Formula  Symmetry  Method  Result
π-Mg₃FeAl₉Si₅  -  DFT (r2SCAN)  constant-volume heat capacity at 50 K 61 J/(mol K); constant-volume heat capacity at 100 K 200 J/(mol K); constant-volume heat capacity at 200 K 347 J/(mol K); constant-volume heat capacity at 298 K 398 J/(mol K); constant-volume heat capacity at 600 K 436 J/(mol K); constant-volume heat capacity at 1000 K 445 J/(mol K)
La₄AuAsSe₂  #10  r²SCAN+rVV10  distance to the convex hull 71 meV per atom; cohesive energy Ec 5.42 eV atom⁻¹; Fermi-level density of states 0.69 per eV per atom; unrenormalised electronic heat capacity coefficient 13.04 mJ/(mol K²); ρ_calc 7.06 g/cm^3; heat of formation with spin-orbit effects included -1.785 eV atom⁻¹
Zr4CN3  Pmmm  DFT (PBEsol)  lowest ω_opt(Γ) (< 0 if imaginary) 147.9 cm-1; αV/3 (300 K) 5.963 ppm/K; Grüneisen coefficient at a temperature of 300 K 1.730; heat capacity Cp at room temperature 158.00 J/(mol K); absolute entropy at 298.15 K 145.12 J/(mol K)
RbNp₂S₆  #71  r²SCAN+rVV10  distance to the convex hull 0.0 meV per atom; cohesive energy Ec 4.80 eV atom⁻¹; Fermi-level density of states 0.49 per eV per atom; unrenormalised electronic heat capacity coefficient 10.44 mJ/(mol K²); ρ_calc 5.48 g/cm^3; heat of formation with spin-orbit effects included -1.519 eV atom⁻¹
MgMnF₆  #148  r²SCAN+U  S_vib at 50 K 8.8 J/(mol K); S_vib at 100 K 36.8 J/(mol K); S_vib at 200 K 103.2 J/(mol K); S_vib at 298 K 159.2 J/(mol K); S_vib at 600 K 280.8 J/(mol K); S_vib at 1000 K 378.4 J/(mol K)
La3Ag4Sn2  C2/m  DFT (r2SCAN)  distance to the convex hull 32 meV per atom; cohesive energy Ec 3.86 eV atom⁻¹; Fermi-level density of states 0.28 per eV per atom; unrenormalised electronic heat capacity coefficient 5.94 mJ/(mol K²); ρ_calc 7.58 g/cm^3; heat of formation with spin-orbit effects included -0.552 eV atom⁻¹
CrMo2Te6  C2/m  r²SCAN+rVV10  distance to the convex hull 37 meV per atom; cohesive energy Ec 3.71 eV atom⁻¹; Fermi-level density of states 0.31 per eV per atom; unrenormalised electronic heat capacity coefficient 6.57 mJ/(mol K²); ρ_calc 7.28 g/cm^3; heat of formation with spin-orbit effects included -0.292 eV atom⁻¹
Sc₂PS  #123  DFT (r2SCAN)  αV/3 (300 K) 10.45 ppm/K; Grüneisen coefficient at a temperature of 300 K 1.619; heat capacity Cp at room temperature 90.96 J/(mol K); absolute entropy at 298.15 K 96.36 J/(mol K)